* orthorhombic SrCaAl [Cmcm]: r2SCAN electrons per atom (filled shells, Al 3p) 3.0, band centre from the Fermi level (filled shells, Al 3p) -1.57 eV
* monoclinic Ca2ZnMoO6 [P2_1/c]: r2SCAN electron mass (along b) 2.0 m_e, electron mass (at 16° from c) 3.3 m_e, electron mass (at 16° from the normal to the bc plane) 4.3 m_e
* Cu7Al6 [R-3m], Ag substituting for Cu (12-fold site), 1 in 28: r2SCAN lattice constant a 4.912 Å, lattice constant c 25.27 Å, mean distance from the doped site to its 12 nearest neighbours 2.696 Å, change in volume per atom 1.319 %
* tetragonal Sr2CuO4 [I4/mmm]: PBEsol+DMFT largest lasting moment of a d shell in the paramagnet 0.034 μB, largest instantaneous moment of a d shell 0.921 μB, mass enhancement of the quasiparticles 1.085